Formula & Symmetry & System & Method & Remark & Result & expt. \\
\hline
Mg2Nb2Zr & I4/mmm & - & PET-OMAD-S (machine-learned potential) & - & lowest optical phonon at the zone centre (negative if imaginary) 64.67 cm⁻¹ & - \\
hexagonal Cs1 Ge2 K1 Pd1 & P-6m2, #187 & (10-10) plane strained biaxially by +2% & PET-OMAD-S (machine-learned potential) & - & lowest optical phonon at the zone centre (negative if imaginary) 15.78 cm⁻¹ & - \\
monoclinic Mo2 S2 Se1 Te1 & Cm, #8 & (100) plane strained biaxially by -2% & PET-OMAD-S+D3(BJ) (machine-learned potential) & - & lowest optical phonon at the zone centre (negative if imaginary) 123.0 cm⁻¹ & - \\
hexagonal Ag1 F2 H1 & P6$_3$/mmc, #194 & sheared by +3% between the [1-100] and [0001] axes & DFT-PBEsol & - & lowest optical phonon at the zone centre (negative if imaginary) 24.30 cm⁻¹; mean electronic relative permittivity 2.482; long-wavelength refractive index (mean over directions) 1.575 & - \\
LaPtZn & P-6m2 & - & optB88-vdW & - & lowest optical phonon at the zone centre (negative if imaginary) 74.19 cm⁻¹ & - \\
rhombohedral Cl6 Na2 Rb1 Y1 & R3, #146 & - & PET-OMAD-S (machine-learned potential) & - & lowest optical phonon at the zone centre (negative if imaginary) 47.10 cm⁻¹ & - \\
rhombohedral Hg7 S2 Te5 & R3m, #160 & - & DFT-r2SCAN & - & lowest optical phonon at the zone centre (negative if imaginary) 11.19 cm⁻¹ & - \\
monoclinic Mo1 S4 Te1 & P2/m, #10 & under biaxial strain of +3% in the (100) plane, other dimensions fixed & rVV10 & doubtful: it relaxed to a cell whose proportions differ from the given one's by over 8% & lowest optical phonon at the zone centre (negative if imaginary) 74.31 cm⁻¹ & - \\
orthorhombic C2 Ge1 Si5 & Amm2, #38 & - & DFT-PBEsol & - & lowest optical phonon at the zone centre (negative if imaginary) 68.63 cm⁻¹ & - \\
orthorhombic Ag1 Sn2 Te3 & Immm, #71 & +3% strain along [010], no Poisson relaxation & DFT-PBEsol & - & lowest optical phonon at the zone centre (negative if imaginary) -26.70 cm⁻¹ & - \\
trigonal O6 Pb1 Ra1 S1 & P312, #149 & - & DFT-HSE06 & - & lowest optical phonon at the zone centre (negative if imaginary) 78.04 cm⁻¹ & - \\
cubic calcium indium oxide & Fd-3m, #227 & - & DFT-r2SCAN & - & lowest optical phonon at the zone centre (negative if imaginary) 94.35 cm⁻¹; mean lattice thermal conductivity at 300 K 14.68 W/(m K); mean lattice thermal conductivity at 300 K with a single isotope of each element 14.72 W/(m K) & - \\
thortveitite-type indium pyrosilicate & - & -1.6% axial strain in the [010] direction & DFT-PBEsol & - & lowest optical phonon at the zone centre (negative if imaginary) 106.7 cm⁻¹; mean electronic relative permittivity 3.513; long-wavelength refractive index (mean over directions) 1.874 & - \\
tetragonal Gd5 In1 & P4/mmm, #123 & - & DFT-PBEsol & - & lowest optical phonon at the zone centre (negative if imaginary) 46.54 cm⁻¹ & - \\
monoclinic Ba1 C1 F1 & C2/m, #12 & - & DFT-PBEsol & - & lowest optical phonon at the zone centre (negative if imaginary) 54.20 cm⁻¹; mean electronic relative permittivity 3.006; long-wavelength refractive index (mean over directions) 1.734 & - \\
cubic Cu2 La1 Mg1 & Fm-3m, #225 & - & DFT-HSE06 & - & lowest optical phonon at the zone centre (negative if imaginary) 54.38 cm⁻¹ & - \\
orthorhombic Cs3 In1 P2 & Ibam, #72 & - & DFT-PBEsol & - & lowest optical phonon at the zone centre (negative if imaginary) 33.71 cm⁻¹ & - \\
tetragonal Cs1 K1 S1 & P4$_2$/mmc, #131 & - & DFT-r2SCAN & - & lowest optical phonon at the zone centre (negative if imaginary) 49.52 cm⁻¹ & - \\
tetragonal Ag5 Ti1 & P4/mmm, #123 & - & PET-OMat-S (machine-learned potential) & - & lowest optical phonon at the zone centre (negative if imaginary) 52.97 cm⁻¹ & - \\
Hg3SeTe2 & I-4m2 & -2.25% uniaxial strain along [100] & PET-OMAD-S (machine-learned potential) & - & lowest optical phonon at the zone centre (negative if imaginary) 12.37 cm⁻¹ & - \\
cubic Ba1 Fe1 O3 & Pm-3m, #221 & (001) plane strained biaxially by -1.5% & PET-OMat-S (machine-learned potential) & - & lowest optical phonon at the zone centre (negative if imaginary) 164.6 cm⁻¹ & - \\
rhombohedral Au1 Cl3 Mg1 & R-3, #148 & - & PET-OMAD-S (machine-learned potential) & - & lowest optical phonon at the zone centre (negative if imaginary) 21.28 cm⁻¹ & - \\
AgAlSe2 & R-3m & on the lattice of AgAlS2 & DFT-PBEsol & - & lowest optical phonon at the zone centre (negative if imaginary) -36.69 cm⁻¹; mean electronic relative permittivity 8.728; long-wavelength refractive index (mean over directions) 2.954 & unstrained AgAlSe2 (chalcopyrite, I-42d): refractive index 2.47 \\
CsMg4P3 & P4/mmm & - & MACE-MPA-0 (machine-learned potential) & - & lowest optical phonon at the zone centre (negative if imaginary) 40.40 cm⁻¹ & - \\
monoclinic Ag2 Ga2 S3 Se1 & C2, #5 & - & DFT-PBEsol & - & lowest optical phonon at the zone centre (negative if imaginary) 25.73 cm⁻¹ & - \\
tetragonal Pd2 Si4 Ti1 V1 & P4/mmm, #123 & - & DFT-r2SCAN & - & lowest optical phonon at the zone centre (negative if imaginary) 78.92 cm⁻¹ & - \\
cubic Se4 Tl3 V1 & I-43m, #217 & (111) plane strained biaxially by +1.5% & DFT-PBEsol & - & lowest optical phonon at the zone centre (negative if imaginary) 30.00 cm⁻¹; mean electronic relative permittivity 9.956; long-wavelength refractive index (mean over directions) 3.155 & - \\
orthorhombic Mo5 Ta1 & Cmmm, #65 & under an applied pressure of 10 GPa & DFT-PBEsol & - & lowest optical phonon at the zone centre (negative if imaginary) 171.1 cm⁻¹ & - \\
tetragonal Al1 Ba1 Mg1 Sn2 & I-4m2, #119 & - & DFT-PBEsol & - & lowest optical phonon at the zone centre (negative if imaginary) 47.05 cm⁻¹ & - \\
L12 zirconium trialuminide & Pm-3m, #221 & under an applied pressure of 3 GPa & EAM (force field) & - & lowest optical phonon at the zone centre (negative if imaginary) 111.3 cm⁻¹ & - \\
Hf2PtTe6 & P-3m1 & - & optB88-vdW & - & lowest optical phonon at the zone centre (negative if imaginary) 20.94 cm⁻¹ & - \\
TaNb3Mo4 & Pmmm & -0.8% uniaxial strain along [010] & PET-OMat-S (machine-learned potential) & - & lowest optical phonon at the zone centre (negative if imaginary) 82.09 cm⁻¹ & - \\